Calculated properties

We ran DFT (PBE) on InPbO3 (Pm-3m) and found that its unit-cell volume (Z = 1) is 76.56 Å³.
We ran DFT (PBE) on TaDySrBaO6 (F-43m) and found that its unit-cell volume (Z = 4) is 611.8 Å³.
We ran DFT (PBEsol) on AlGa3N3Sb (Pmm2) and found that its unit-cell volume (8 atoms) is 122.2 Å³ and its volume per atom is 15.28 Å³.
When Cs2SnTe4 (P-1) is calculated with r2SCAN+rVV10, the unit-cell volume is 621.5 Å³ and the number of formula units Z is 2.
We ran r2SCAN meta-GGA on Li2WReO6 (R3) and found that its unit-cell volume (hexagonal axes, Z = 3) is 304.8 Å³.
We ran HSE06 hybrid DFT on ZnCr3S6O24 (R3) and found that its unit-cell volume (hexagonal axes, 102 atoms) is 1281 Å³.
We ran DFT (PBE) on GaScO3 (I4/mcm) and found that its unit-cell volume is 213.3 Å³, its number of formula units Z is 4 and its volume per atom is 10.66 Å³.
When Bi2Ca2SrBaO (I4mm) is calculated with DFT (PBEsol), the unit-cell volume is 410.4 Å³, the number of atoms in the cell is 14 and the volume per atom is 29.31 Å³.
When rutile CrO2 (P42/mnm) is calculated with r2SCAN+U, the unit-cell volume (6 atoms) is 56.88 Å³.
We ran optB86b-vdW on AlN (F-43m) and found that its unit-cell volume (8 atoms) is 84.58 Å³.
When Sc2Se3 (P2_1/m) is calculated with DFT (PBEsol), the unit-cell volume is 236.8 Å³, the number of formula units Z is 2 and the volume per atom is 23.68 Å³.
When CuNi6Ir (Fmmm) is calculated with r2SCAN meta-GGA, the unit-cell volume (32 atoms) is 359.4 Å³.